1. Mg2NiZnSn2 (R3m): PBEsol unit cell volume (hexagonal axes) 355.8 Å³, number of formula units Z 3, volume per atom 19.77 Å³
2. alpha-BeI2: PBE+D3(BJ) volume of the conventional unit cell 398.3 Å³, number of atoms in the cell 12
3. tetragonal Fe5Ge (P4/mmm): PET-OMat-S (machine-learned potential) cell volume 71.09 Å³, number of formula units Z 1, volume per atom 11.85 Å³
4. triclinic V5Ni (P-1): MACE-MPA-0 (machine-learned potential) unit cell volume (6 atoms) 78.01 Å³
5. monoclinic Ca3ZrSi2O9 (P21/c): PBEsol unit cell volume 775.8 Å³, number of atoms in the cell 60, volume per atom 12.93 Å³
6. hexagonal HfCo3B2 (P6/mmm): PBEsol cell volume (6 atoms) 59.63 Å³
7. Sr2RuInO6 (Fm-3m): SCAN+rVV10 (remark: not the ground state) conventional cell volume (40 atoms) 523.2 Å³
8. Ni3IrGe2Si2 (I4mm): PBE volume of the conventional unit cell 210.4 Å³, number of formula units Z 2
9. monoclinic GaAlS3 (Cc): SCAN+rVV10 cell volume V 428.1 Å³, number of formula units Z 4
10. monoclinic Cu5Au3Zn3 (Cm): r2SCAN cell volume (22 atoms) 312.6 Å³, volume per atom 14.21 Å³
11. cubic NaAcTe2 (Fm-3m): PBE unit-cell volume (Z = 4) 518.9 Å³
12. Pb2HfSnO6 (P4/mmm): SevenNet-l3i5 (machine-learned potential) cell volume V 141.9 Å³, number of formula units Z 1, volume per atom 14.19 Å³
13. rhombohedral InBAsSb (R3m): PET-OMAD-S (machine-learned potential) cell volume V (hexagonal axes) 273.4 Å³, number of atoms in the cell 12, volume per atom 22.78 Å³
14. cubic NaCdP (F-43m): HSE06 volume of the conventional unit cell (12 atoms) 260.1 Å³, volume per atom 21.68 Å³
15. tetragonal VCr2Mn3 (P4/mmm): r2SCAN cell volume (Z = 1) 83.58 Å³
16. tetragonal AgCu3 (P4/mmm): r2SCAN unit cell volume 51.81 Å³, number of atoms in the cell 4
17. orthorhombic Cs2RbMg12As9 (Cmmm): PBEsol cell volume V 1258 Å³, number of atoms in the cell 48
18. Bi (Fmmm): PBE+D3 conventional cell volume 270.0 Å³, number of atoms in the cell 8
19. 87R-SiC: HSE06 cell volume (hexagonal axes) 1789 Å³, number of formula units Z 87
20. monoclinic MoAs2 (C2/m): PET-OMat-S (machine-learned potential) unit-cell volume (Z = 4) 206.1 Å³, volume per atom 17.18 Å³
21. tetragonal TiSi3C4 (P-4m2): mBEEF cell volume (Z = 1) 87.44 Å³
22. tetragonal YBiO4 (I41/a): r2SCAN+rVV10 unit-cell volume (24 atoms) 313.4 Å³
23. CuSnAl2S5 (P3m1): rev-vdW-DF2 volume of the unit cell (9 atoms) 166.2 Å³
24. hexagonal Eu2Ni9Cu3P7 (P-6): PBE+U conventional cell volume (Z = 1) 276.4 Å³
25. orthorhombic PdSe2 (Pbca): optB88-vdW cell volume (Z = 4) 251.3 Å³, volume per atom 20.95 Å³
26. hexagonal TaI3Br2 (P-62c): optB86b-vdW conventional cell volume (12 atoms) 503.6 Å³, volume per atom 41.97 Å³
27. tetragonal ZrTiO4 (P4/mmm): PBE+D3(BJ)-ATM unit-cell volume (6 atoms) 60.93 Å³, volume per atom 10.15 Å³
28. tetragonal Ga2Te5 (I4/m): r2SCAN cell volume V 458.6 Å³, number of formula units Z 2
29. rock-salt PbSe (Fm-3m): PET-MAD-S 1.6 (machine-learned potential) unit cell volume 236.7 Å³, number of atoms in the cell 8
30. Sc4CuAuAg6 (I4mm): r2SCAN+rVV10+SOC volume of the conventional unit cell (24 atoms) 427.0 Å³, volume per atom 17.79 Å³
31. monoclinic Al3C (P21/m): r2SCAN unit cell volume 1105 Å³, number of formula units Z 20
32. BeHg3Te4 (P-4m2): revTPSS unit cell volume 255.3 Å³, number of atoms in the cell 8